Within DFT (r2SCAN), SrRu4O8 (I4/m) is found to have a total spin moment of 1.28 μB/formula unit.
Within hybrid DFT (HSE06), MnCo5Sb (P4/mmm) (remark: another spin order may be lower) is found to have a total spin moment of 12.46 μB/formula unit.
Within r²SCAN+U, Ba2LaMoO6 (C2/m) is found to have a total spin moment of 0.00 μB/formula unit.
Within DFT (r2SCAN), Ti3Si (Fm-3m) (remark: another spin order may be lower) is found to have a total spin moment of 1.84 μB/formula unit.
Within r²SCAN+rVV10, hexagonal LiZnSb (P6_3mc) is found to have a total spin moment of 0.00 μB/formula unit.
Within DFT (r2SCAN), LiRhS2 (R-3m) is found to have a total spin moment of 0.00 μB/formula unit.
Within r²SCAN+rVV10, Ag2CuAsO4 (P1) is found to have a total spin moment of 0.00 μB/formula unit.
Within DFT (r2SCAN), Pb4Cu3RuO12 (R3) is found to have a total spin moment of 0.24 μB/formula unit.
Ra2MoO4 (Pnma) was studied in DFT (r2SCAN), where its total spin moment equals 0.00 μB/formula unit.
Within DFT (PBE), YCuS2 (P2_1/c) is found to have a total spin moment of 0.00 μB/formula unit.
LiYGe2Se4 (Cm) was studied in DFT (r2SCAN), where its total spin moment equals 0.00 μB/formula unit.
Ba3Y2O6 (I4/mmm) was studied in r²SCAN0, where its total spin moment equals 0.00 μB/formula unit.
Within r²SCAN+U, GdNiO2 (C2/m) is found to have a total spin moment of 0.00 μB/formula unit.
Within DFT (r2SCAN), BaPt3O6 (Cmmm) is found to have a total spin moment of 0.00 μB/formula unit.
Within DFT (r2SCAN), K2CrCl4 (Cmce) is found to have a total spin moment of 4.00 μB/formula unit.
Tl2Sn2Se3 (C2/c) was studied in r²SCAN+rVV10, where its total spin moment equals 0.00 μB/formula unit.
SrNiGe (Pnma) was studied in DFT (r2SCAN), where its total spin moment equals 0.00 μB/formula unit.
Within DFT (r2SCAN), LiVO3 (Pbcn) is found to have a total spin moment of 0.00 μB/formula unit.
Ta2Ti2MoP5 (P-6m2) was studied in AM05, where its total spin moment equals 0.29 μB/formula unit.
Within DFT (PBE), YCoAl (Cmcm) is found to have a total spin moment of 0.00 μB/formula unit.
CrSb2O6 (C2/c) was studied in r²SCAN+U, where its total spin moment equals 0.00 μB/formula unit.
Within DFT (r2SCAN), RuCuBe2 (P4/mmm) is found to have a total spin moment of 0.00 μB/formula unit.
monoclinic FeGe was studied in DFT (r2SCAN), where its total spin moment equals 2.27 μB/formula unit.
Within DFT (r2SCAN), SrPdSn3 (I4mm) is found to have a total spin moment of 0.00 μB/formula unit.